At the r2SCAN+rVV10 level, Ba₃ThSe₅S₂ (Imm2, no. 44) shows a calculated minimum direct energy gap of 1.91 eV and a bandgap calculated with spin–orbit coupling (SOC) of 1.76 eV. According to r2SCAN meta-GGA, Cu2AuGa (P4/mmm) has a principal component of the electric field gradient at the copper site of -3.01 ×10²¹ V/m², a η of the EFG at Cu of 0.22, a modulus of the copper nuclear quadrupole coupling e²Qq/h of 16.0 MHz, a highest NQR transition frequency for Cu of 8.08 MHz, a principal component of the electric field gradient at the gallium site of 0.24 ×10²¹ V/m² and a η of the EFG at Ga of 0.00. According to DFT (PBEsol), calcium orthogermanate (Pbam, no. 55) (cell parameters taken from Ca₂SnO₄) (remark: without LO-TO splitting) has a highest-frequency Γ mode without LO–TO splitting of 611 cm⁻¹. According to r2SCAN meta-GGA, La₄Zr₃O₁₂ (P1, no. 1) (remark: signs depend on the cell's orientation) has a piezoelectric matrix element e11 (stress-charge form) of 0.92 C/m2, a piezoelectric matrix element e12 (stress-charge form) of 0.65 C/m2, a piezoelectric matrix element e13 (stress-charge form) of 1.36 C/m2, a piezoelectric matrix element e14 (stress-charge form) of -0.18 C/m2, a piezoelectric matrix element e15 (stress-charge form) of -0.77 C/m2 and a piezoelectric matrix element e16 (stress-charge form) of 0.01 C/m2. At the r2SCAN+rVV10 with HSE06 band edges level, Nd on Ba's site in Ba3SnTeS4 (Cmcm) (site 4c at 0 0.05 0.25) shows a zero-phonon line for hole capture in charge state -1 of 1.55 eV, a reorganisation energy λ for hole capture by a centre of charge -1 of 0.70 eV, a mean phonon energy ħω for hole capture at q = -1 of 27 meV, a lower-bound estimate of the Huang–Rhys parameter S for hole trapping in charge state -1 of 26.3, a classical barrier ΔEb for non-radiative hole capture in the -1 charge state of 0.26 eV and a vertical emission energy for radiative hole capture by the -1 state of 0.85 eV. At the r2SCAN meta-GGA level, ZrFe₅B₂ (Immm, no. 71) shows an unscreened Drude plasma frequency ħω_p of 3.62 eV, a smallest principal Drude plasma energy ħω_p of 3.40 eV, a lowest plasmon frequency of 19.13 eV, a plasmonic quality factor −ε1/ε2 at 633 nm of 0.10, a solar absorptance at zero transmittance of 39 % and a luminous transmittance of a 10 nm thick film of 20 %. At the r2SCAN+rVV10 level, Sc₁₀O₆Se₉ (C2/m, no. 12) shows a ΔHf of -2.72 eV per atom. According to r2SCAN meta-GGA, Ca₂NiGe₃ (Pmm2, no. 25) has a calculated E_gap of 0.00 eV. According to r2SCAN+U and HSE06, CrSbO₅ (C2/c, no. 15) has an ion-clamped dielectric constant of 4.08, a vibrational part of the static dielectric constant of 8.22, an optical index n of 2.02, a refractive index anisotropy (Δn) of 0.176, a reflectance in the transparent region below the gap of 0.114 and a clamped-ion polarisability of 11.7 Å³ per formula unit. At the r2SCAN meta-GGA level, Mn₅Fe (C2/m, no. 12) shows a largest local moment of 3.69 μB, a saturation magnetic polarisation Js of 0.00 T and a magnitude of the spin polarisation of the Fermi-level density of states of 0.00 %. At the r2SCAN meta-GGA level, stannite copper cadmium tin sulfide shows a shortest Cu–S bond length of 2.31 Å, a shortest Sn–S bond length of 2.44 Å and a shortest Cd–S bond length of 2.54 Å. At the HSE06 hybrid DFT level, LiCdMoF₆ (P-31c, no. 163) shows a calculated E_gap of 3.40 eV. At the r2SCAN meta-GGA level, Mn₂FeSnN (P4/mmm, no. 123) shows an ωp of 3.64 eV, a Fermi velocity vF (rms) of 4.37 ×10⁵ m/s, a ρλ of 17.5 ×10⁻¹⁶ Ω m², a min. plasma freq. of 3.51 eV, a Drude plasma energy (maximum over directions) of 3.71 eV and a ρ × λ (best axis) of 17.1 ×10⁻¹⁶ Ω m². According to PET-OMAD-S (machine-learned potential), K₂AgRhCl₆ (Fm-3m, no. 225) has a lowest Γ-point phonon frequency excluding acoustic modes (imaginary reported as negative) of -63.58 cm⁻¹. According to r2SCAN meta-GGA, the 193Ir Mössbauer spectrum of Hf2ZrCoIr2Al3 (Amm2) has a δIS (Ir, rel. to Ir metal) of 1.68 mm/s. According to PET-OMat-S (machine-learned potential), ordered In₀.₂₅Ga₀.₇₅As₀.₂₅Sb₀.₇₅ (R3m, no. 160) ((0001) plane strained biaxially by -1.5%) has a lowest Γ-point phonon frequency excluding acoustic modes (imaginary reported as negative) of 27.85 cm⁻¹. According to r2SCAN meta-GGA, Ra₃Sc₂AmO₉ (P-3m1, no. 164) has a shortest Sc–O bond length of 2.05 Å, a shortest Am–O bond length of 2.08 Å and a shortest Ra–O bond length of 2.96 Å. At the r2SCAN+rVV10 level, AlPSe (C2/m) shows an energy above the convex hull of 131 meV atom⁻¹, a crystal binding energy relative to isolated atoms of 3.92 eV per atom and a volumetric mass density of 3.19 g/cc. At the r2SCAN+rVV10 level, SrCaNiGa (R3m, no. 160) shows a volume-normalized absorption cross section of a small nanosphere in water (400–700 nm) of 41 μm²/μm³ and a volume-normalized absorption cross section of a small nanosphere in water (700–1350 nm) of 8.8 μm²/μm³. According to r2SCAN meta-GGA, ZrTaCr₂O₈ (Cmmm, no. 65) has a lattice parameter along the a axis of 6.535 Å, a b-axis lattice constant of 6.543 Å and a lattice parameter c of 6.162 Å. According to r2SCAN meta-GGA, Rh₆ZnAs₄ (P-6m2, no. 187) has an ε2^inter(3 eV) of 16 and an ε2^inter(5 eV) of 9.9. According to HSE06 hybrid DFT, SnWS2Se2 (P-3m1) has a density of states N(E) averaged over approximately EF ± 0.2 eV of 0.157 states/eV per atom. According to r2SCAN meta-GGA, Mg3Y2Sc (P4/mmm) has a ΔHf of -0.10 eV per atom. According to r2SCAN+rVV10 shifted to the HSE06 gap, hexagonal P4O10 (R3c) has a long-wavelength index of refraction of 1.56, an ion-clamped dielectric constant of 2.42, a refractive index at a wavelength of 589 nm of 1.57, a Δn(λ → ∞) of 0.000, a birefringence at 589 nm of 0.000 and an Abbe value of 78. Experiment gives it a refractive index of 1.47 (hexagonal) and a size of the birefringence of 0.002 (hexagonal). At the BLYP level, thallium(I) oxide (R-3m, no. 166) (remark: it relaxed far from the starting structure) shows a ΔHf of -0.66 eV per atom. In experiments on Tl2O (R-3m), the formation enthalpy is -175.3 kJ/mol (298 K). According to r2SCAN meta-GGA, YBiCu₂O₂Se₂ (P4mm, no. 99) has an energy above the convex hull of 60 meV atom⁻¹, a crystal binding energy relative to isolated atoms of 4.57 eV per atom, a volumetric mass density of 7.59 g/cc and a formation energy per atom including spin-orbit coupling of -1.399 eV per atom. According to r2SCAN meta-GGA, La₂NiRh₃Ga₄ (P-4m2, no. 115) has a number of electrons in occupied 5d states per La atom of 2.0, an occupied La 5d band centre relative to EF of -2.74 eV, a number of electrons in occupied 4f states per La atom of 0.2, an occupied La 4f band centre relative to EF of -1.85 eV, a number of electrons in occupied 3d states per Ni atom of 8.9 and an occupied Ni 3d band centre relative to EF of -1.94 eV. According to r2SCAN meta-GGA, CrFe₄Pd (F-43m, no. 216) has a magnetic moment on the chromium atom of -3.49 μB, a magnetic moment on the iron atom of 2.75 μB and a magnetic moment on the palladium atom of 0.29 μB. According to r2SCAN+rVV10, amorphous Sb22Te78 (remark: a learned potential made the glass) has a gravimetric density of 5.897 g/cc, an E of 20.910 GPa, an average CN of 2.523, an average distance between bonded atoms of 2.899 Å and an energy of formation of 0.054 eV per atom. According to r2SCAN meta-GGA, NbVMo₃ (Cmcm, no. 63) has a spectral extent of optical hyperbolicity of 0.00 eV and an average interband dielectric loss factor ε″ over the 800–2500 nm band of 42. According to HSE06 hybrid DFT, Zn₂HfSiO₆ (R3, no. 146) has a calculated Eg (direct) of 5.351 eV, an isotropic shear modulus μ (Hill approximation) of 113.1 GPa, an E_Hill of 291.1 GPa, a C11 of 432.2 GPa, a C12 of 179.1 GPa and a C13 of 144.7 GPa. At the Boltzmann equation in r2SCAN level, Mg₂InPN₄ (Pmn2₁, no. 31) shows an off-diagonal share of the lattice thermal conductivity at 300 K from r2SCAN Boltzmann transport of 0.57 %, a ratio of maximum to minimum directional lattice thermal conductivity at 300 K from the Boltzmann transport equation with the r2SCAN functional of 1.34, a smallest principal value of the lattice thermal conductivity tensor at 300 K calculated with the r²SCAN functional of 25.1 W m⁻¹ K⁻¹, an average phonon linewidth-to-frequency ratio at 300 K from the Boltzmann transport equation with r2SCAN of 0.58 % and a r2SCAN BTE lattice thermal conductivity at 300 K, averaged over x, y and z of 30.70 W m⁻¹ K⁻¹.